Compound  Symmetry  Functional  Onset of direct absorption at 1 per μm [eV]  Calculated onset above band gap [eV]  Onset of direct absorption at 10 per μm [eV]  Direct absorption at 589 nm [per μm]  Efficiency of an ideal solar cell 0.5 μm thick by direct absorption [%]
C15H17N5S2  P-1  r²SCAN+rVV10 shifted to the HSE06 gap  2.98  0.05  3.65  0.00  4.0
CaScF5  Immm  r²SCAN shifted to the HSE06 gap  9.50  0.44  9.57  0.00  0.0